Calculated properties

According to r2SCAN+rVV10, RhPoBr (C2/m) has an E_hull of 0.0 meV/atom, a cohesive energy Ec of 3.67 eV atom⁻¹, a density of 8.38 g/cm3 and a SOC-corrected formation energy of -0.367 eV atom⁻¹. According to r2SCAN shifted to the HSE06 gap, ZnSeO4 (Pmn21) has a static refractive index n(0) of 1.84, an ε∞ of 3.39, a RI at 589 nm of 1.87, a Δn (long-wavelength limit) of 0.066, a birefringence Δn at 589 nm of 0.070 and an Abbe coefficient of 45. According to r2SCAN meta-GGA, the (10-10) surface of hexagonal YGaO3 (P63cm) has a specific surface energy of 1.10 J/m2. At the r2SCAN+U level, Cu3Ca2O5 (Immm) shows a calculated energy gap of 1.14 eV. According to PET-OMat-S (machine-learned potential), Sn2HgMgAs4 (I-4) has a min. optical phonon freq. at Γ (imag. as negative) of 34.75 cm-1, a Tr(κL)/3 at 300 K of 2.452 W m-1 K-1, a κph(300 K) perpendicular to the c axis of 2.605 W m-1 K-1, a κL,c(300 K) of 2.147 W m-1 K-1 and an isotopically pure lattice thermal conductivity κ_pure at 300 K, averaged over x, y and z of 2.473 W m-1 K-1. According to r2SCAN+rVV10, the CaO(001)/Mo(110) interface (remark: this method failed a lab check: a work of adhesion's change between two substrates) has a work of separation of 1.03 J/m2, a work of adhesion (limited to the metal's work of cohesion) of 1.03 J/m2 and a Young contact angle θY of 134 deg. At the r2SCAN meta-GGA level, substitutional Be on the Al or Ga site at the Al0.25Ga0.75As/GaAs(001) heterointerface (1.56 × 10¹⁴ atoms per square centimeter) shows an energy for Ga-site substitution in the Al0.25Ga0.75As interior with respect to the main interfacial site of 0.08 eV and an energy for Al-site substitution in the Al0.25Ga0.75As interior with respect to the main interfacial site of 0.05 eV. According to r2SCAN+rVV10, TbTlP2Se6 (P21) has an electron effective mass mn* (density of states) of 1.5 m_e, a 300 K effective density of conduction-band states NC of 4.4e+19 cm⁻³, an energy separation to the next conduction band of 0.34 eV, a hole effective mass of 1.1 m_e, a density of states effective mass of holes of 1.3 m_e and an effective DOS Nv (T = 300 K) of 3.5e+19 cm⁻³. At the r2SCAN meta-GGA level, Ga4Cu2Mg3 (C2/m) shows a C11 of 103 GPa, a C12 of 54.8 GPa, a C13 of 63.5 GPa, a C22 of 142 GPa, a C23 of 55.4 GPa and a C33 of 79.3 GPa. According to r2SCAN+rVV10, CuSe2Br6 (P-1) has a hole eff. mass (5° from [111]) of 1.2 m_e, a hole mass 23° off the a-axis of 3.3 m_e and a hole eff. mass (13° from [1−11]) of 12 m_e. At the r2SCAN meta-GGA level, MoB2O6 (Ibam) shows a zz component of the Mo electric-field-gradient tensor in its principal axis system of 6.66 ×10²¹ V/m², an electric field gradient asymmetry η at the molybdenum nucleus of 0.05, a Mo quadrupolar coupling constant CQ (absolute value) of 3.54 MHz, a max. NQR freq. (Mo) of 1.06 MHz, a zz component of the B electric-field-gradient tensor in its principal axis system of -1.36 ×10²¹ V/m² and an electric field gradient asymmetry η at the boron nucleus of 0.51. According to DFT (PBEsol), Cd2MgZn3O6 (Cm) has a directionally averaged hole effective mass (harmonic mean) of 0.372 m_e and a mixing enthalpy with respect to P21 CdZn2O3 and P21 CdMg2O3 of -1.498 meV/atom. At the r2SCAN meta-GGA level, Pd4Sr2LiAs3 (P-4m2) shows an interband ε2 at 0.5 eV of 43, an interband ε2 at 0.75 eV of 30, an interband ε2 at 1 eV of 20, an interband ε2 at 1.25 eV of 19, an interband ε2 at 1.5 eV of 16 and an interband ε2 at 2 eV of 9.3. According to r2SCAN meta-GGA, the (V_Si–Al_Si) defect complex in 4H-SiC (remark: Al_Si–v_Si(-1) can rearrange into a lower defect; Al_Si–v_Si can rearrange into a lower defect; v_Si can rearrange into a lower defect) has a binding energy Eb for Al_Si′ + V_Si^{×} -> (Al_Si-V_Si)′ (positive means attraction) of -0.15 eV. According to PBEsol, with the gap widened to HSE06's, Al2Te3 (Cc) (carriers: holes) has an ε∞ (scissor-corrected to the HSE06 gap) of 7.3 and a static dielectric constant ε0 with a scissor correction to the HSE06 gap of 9.9. At the HSE06 hybrid DFT level, the (N_O–F_O) defect complex in HfSiO4 (I41/amd) (remark: the host may rearrange around F_O–N_O(-2)) shows a metastable (-/2-) CTL above the VBM of 5.10 eV and a metastable (-/2-) CTL below the CBM of 2.14 eV.